Simulation summary

compound & symmetry & method & result \\
\hline
Ba2RuH6 & Fm-3m & r2SCAN shifted to the HSE06 gap & n_∞ 2.04; high-frequency dielectric constant 4.16; refractive index at 589 nm 2.10; Abbe number 23; direct absorption edge (α = 1 μm⁻¹) 3.59 eV; computed onset–gap separation (E_onset − E_gap) 0.39 eV \\
K2CdNpS4 & #10 & r2SCAN+rVV10 shifted to the HSE06 gap & n_∞ 2.24; high-frequency dielectric constant 5.03; refractive index at 589 nm 2.38; Δn (long-wavelength limit) 0.164; double refraction for 589 nm light 0.240; direct absorption edge (α = 1 μm⁻¹) 2.50 eV \\
FeSn2O2Cl2 & C2/m & r2SCAN+U+rVV10 shifted to the HSE06 gap & n_∞ 2.23; high-frequency dielectric constant 4.97; refractive index at 589 nm 2.35; Δn (long-wavelength limit) 0.182; double refraction for 589 nm light 0.249; Abbe number 12 \\
AcRhF7 & #4 & r2SCAN shifted to the HSE06 gap & n_∞ 1.64; high-frequency dielectric constant 2.70; refractive index at 589 nm 1.68; Δn (long-wavelength limit) 0.060; double refraction for 589 nm light 0.072; direct absorption edge (α = 1 μm⁻¹) 2.52 eV \\
SrIn2N2 & #194 & r2SCAN shifted to the HSE06 gap & n_∞ 2.80; high-frequency dielectric constant 7.85; refractive index at 589 nm 3.01; Δn (long-wavelength limit) 0.269; double refraction for 589 nm light 0.036; direct absorption edge (α = 1 μm⁻¹) 1.15 eV \\
CaNpVO6 & C2/c & r2SCAN shifted to the HSE06 gap & n_∞ 1.93; high-frequency dielectric constant 3.71; refractive index at 589 nm 1.97; Δn (long-wavelength limit) 0.286; double refraction for 589 nm light 0.302; Abbe number 28 \\
C6H8ClCuN2 & #15 & r2SCAN+rVV10 shifted to the HSE06 gap & n_∞ 1.91; high-frequency dielectric constant 3.67; refractive index at 589 nm 2.11; Δn (long-wavelength limit) 0.419; double refraction for 589 nm light 0.716; direct absorption edge (α = 1 μm⁻¹) 2.56 eV \\
Cs2BaZnF6 & #225 & r2SCAN shifted to the HSE06 gap & n_∞ 1.53; high-frequency dielectric constant 2.33; refractive index at 589 nm 1.53; Abbe number 88; direct absorption edge (α = 1 μm⁻¹) 8.88 eV; computed onset–gap separation (E_onset − E_gap) 1.41 eV \\